Calculated properties

Q: What does vdW-DF3-opt1 give for Li3MgRu4Zn4 in Cm?
A: The volume of the conventional unit cell is 320.0 Å³, the number of atoms in the cell is 24 and the volume per atom is 13.33 Å³.

Q: What does DFT (r2SCAN) give for Mg3Ir2CdSi2 in Cm?
A: The unit-cell volume is 268.2 Å³ and the number of formula units Z is 2.

Q: What does PET-OMat-S (machine-learned potential) give for hexagonal Ni6In2SnSb in P-6m2, hexagonal?
A: The unit cell volume (10 atoms) is 158.4 Å³.

Q: What does PBE+D3(BJ) give for Al2NP in P3m1?
A: The conventional cell volume is 59.29 Å³ and the number of formula units Z is 1.

Task: estimate the DFT (r2SCAN) result for monoclinic SrFeGe2 in P2_1/m, monoclinic.
Answer: volume of the unit cell 167.3 Å³ and number of atoms in the cell 8

Task: estimate the HISS result for trigonal Ca3Mg2Cu2As4 in P-3m1, trigonal.
Answer: volume of the unit cell (11 atoms) 235.8 Å³

Q: What does MACE-MPA-0 (machine-learned potential) give for cubic SrMoS3 in Pm-3m, cubic?
A: The volume of the conventional unit cell is 109.5 Å³ and the number of formula units Z is 1.

Q: What does r2SCAN+rVV10 give for Sb3O2F5 in P2/c?
A: The volume of the conventional unit cell is 653.2 Å³ and the number of atoms in the cell is 40.

Q: What does PET-OMat-S (machine-learned potential) give for hexagonal MnNiSn in P6_3/mmc, hexagonal?
A: The volume of the conventional unit cell is 90.92 Å³, the number of atoms in the cell is 6 and the volume per atom is 15.15 Å³.

Q: What does DFT-LDA give for tetragonal CsRbH2 in P4/mmm, tetragonal?
A: The unit cell volume (4 atoms) is 106.2 Å³ and the volume per atom is 26.54 Å³.

Task: estimate the DFT (r2SCAN) result for monoclinic Sc3Zn2Ga4 in C2/m, monoclinic.
Answer: cell volume V (Z = 2) 311.9 Å³ and volume per atom 17.33 Å³

Task: estimate the DFT (r2SCAN) result for tetragonal CeFe4Al8 in I4/mmm, tetragonal.
Answer: unit cell volume 385.8 Å³ and number of atoms in the cell 26

Task: estimate the rev-vdW-DF2 result for rhombohedral Tl2SrO2 in R-3m, rhombohedral.
Answer: cell volume (hexagonal axes, Z = 3) 315.6 Å³

Q: What does r2SCAN+U give for Mn3Fe2Ge3O12 garnet?
A: The volume of the conventional unit cell (Z = 8) is 1773 Å³.

Q: What does r2SCAN+U give for cubic Mg3FeO4 in Pm-3m, cubic?
A: The conventional cell volume (Z = 1) is 76.56 Å³.

Task: estimate the DFT (PBEsol) result for orthorhombic Ni5Ge in Cmmm, orthorhombic.
Answer: unit cell volume (Z = 2) 128.9 Å³ and volume per atom 10.74 Å³

Q: What does DFT (PBEsol) give for Pd2Cu2In in C2/m?
A: The unit-cell volume (10 atoms) is 143.6 Å³ and the volume per atom is 14.36 Å³.

Q: What does LAK give for tetragonal BaSrHf2O6 in P4/mmm, tetragonal?
A: The cell volume is 144.2 Å³, the number of formula units Z is 1 and the volume per atom is 14.42 Å³.

Q: What does DFT (r2SCAN) give for tetragonal Hf2Nb3 in I4/mmm, tetragonal?
A: The volume of the conventional unit cell is 196.1 Å³, the number of formula units Z is 2 and the volume per atom is 19.61 Å³.

Q: What does r2SCAN+rVV10 give for HNO3 in P21/c?
A: The conventional cell volume (Z = 8) is 404.8 Å³.

Q: What does r2SCAN+rVV10 give for Ca2CeN2 in R-3m?
A: The unit cell volume (hexagonal axes) is 305.9 Å³, the number of atoms in the cell is 15 and the volume per atom is 20.39 Å³.

Q: What does DFT (PBEsol) give for trigonal Cd5MgS3Se3 in P3m1, trigonal?
A: The cell volume V (12 atoms) is 313.4 Å³ and the volume per atom is 26.11 Å³.

Q: What does DFT (r2SCAN) give for spinel MgGa2O4 in Fd-3m, cubic?
A: The unit cell volume is 580.2 Å³, the number of atoms in the cell is 56 and the volume per atom is 10.36 Å³.

Q: What does DFT (PBEsol) give for monoclinic SrCaSb2O2Se3 in Cm, monoclinic?
A: The cell volume (18 atoms) is 402.2 Å³.

Q: What does r2SCAN+D3(BJ) give for hexagonal Zr6Ga2P in P-62m, hexagonal?
A: The conventional cell volume (Z = 1) is 177.4 Å³ and the volume per atom is 19.71 Å³.

Task: estimate the DFT (PBEsol) result for Cs2AuF4 in I4/mmm.
Answer: volume of the conventional unit cell 302.7 Å³, number of atoms in the cell 14 and volume per atom 21.62 Å³

Q: What does DFT (r2SCAN) give for tetragonal Li2O in P4_2/mnm, tetragonal?
A: The unit cell volume is 56.00 Å³, the number of formula units Z is 2 and the volume per atom is 9.333 Å³.

Q: What does vdW-DF3-opt2 give for rhombohedral HgAl2S2 in R-3m, rhombohedral?
A: The cell volume (hexagonal axes, 15 atoms) is 362.4 Å³.

Q: What does MACE-MPA-0 (machine-learned potential) give for hexagonal Zr3PdPtNiAl3 in P-6, hexagonal?
A: The conventional cell volume (Z = 1) is 155.6 Å³.

Task: estimate the MACE-MPA-0 (machine-learned potential) result for rhombohedral PbSc2B2O7 in R32, rhombohedral.
Answer: conventional cell volume (hexagonal axes, Z = 3) 618.7 Å³ and volume per atom 17.19 Å³

Task: estimate the hybrid DFT (HSE06) result for tetragonal CsRbMgI4 in I4mm, tetragonal.
Answer: unit cell volume 641.8 Å³, number of atoms in the cell 14 and volume per atom 45.84 Å³

Q: What does hybrid DFT (HSE06) give for BaSrCu2As2 in P-3m1?
A: The unit cell volume is 143.5 Å³, the number of atoms in the cell is 6 and the volume per atom is 23.91 Å³.